First-principles data

In2Ga4Te5Se, neutral Te vacancy (site 5 of 5) in a sheet, 36-atom cell, from the pure elements | r2SCAN | defect formation energy: 2.5 eV
HfZrO₄ (HZO) (#7), pair made of a tantalum dopant on a hafnium site and a lanthanum dopant on a zirconium site (Ta_Hf–La_Zr), modeled as an ordered alloy | HSE06 | total spin moment for q = +1: 1 μB | total spin moment for q = 0: 0 μB | total spin moment for q = -1: 1 μB
Ho₂I₂Si (#166) | r2SCAN+rVV10 | conduction-band density-of-states effective mass: 1.6 m0 | effective DOS N_c (T = 300 K): 5e+19 per cm³ | gap to the next-higher conduction band: 2.62 eV | m_h*: 0.82 m0 | m_dh*: 1.8 m0 | effective density of states in the valence band at room temperature: 6e+19 per cm³
Cu₂O₂S₂Sr₂Zn(102) surface (#139) | r2SCAN+rVV10 | specific surface energy: 1.0 J/m^2
Cmcm tantalum(V) nitride (001)/P-3m1 thulium oxysulfide (0001) interface | r2SCAN+rVV10 | separation work: 1.38 J/m^2 | smallest cross-interface atomic separation: 2.04 Å | dipole potential step across the interface: 0.25 eV
EuO₆PdTe (#149) | r2SCAN | calculated energy gap including spin-orbit interaction: 0.00 eV
AgRhS₂ (#160) | RPA@r2SCAN | energy relative to the R-3m phase: 25.89 meV/atom
Ag2SiS2Te (Imm2) | r2SCAN (remark: doubtful) | average electron effective mass: 0.18 m0
Ge₂S₃ (#62) | HSE06 | calculated smallest direct gap: 1.11 eV | calculated energy gap including spin-orbit interaction: 0.99 eV
AlTe (Fmm2) | r2SCAN+rVV10 (remark: has imaginary modes) | largest imaginary phonon frequency: -13 cm-1 | highest phonon frequency ω_max: 438 cm-1
AgBiMo2O8 (I-4) | r2SCAN | stiffness coefficient c16: 12.8 GPa
K₃S₃SeTa (#160) | r2SCAN | r2SCAN electronic dielectric constant: 3.80
AlCu₂GeTe₄ (#121) | r2SCAN+rVV10 | V_zz at the Te nucleus: 26.3 ×10²¹ V/m² | η of the EFG at Te: 0.88
ZnC₄O₄·2H₂O (#15) | r2SCAN | bulk modulus: 37 GPa
O₅Rb₄Te(110) surface (#79) | r2SCAN | VBM depth below vacuum: 2.9 eV
amorphous W75Al18Ta7 | r2SCAN (remark: a learned potential made the glass) | density (d): 15.878 g cm⁻³ | average atomic coordination: 12.67 | mean bond distance: 2.863 Å | formation energy: 0.257 eV atom⁻¹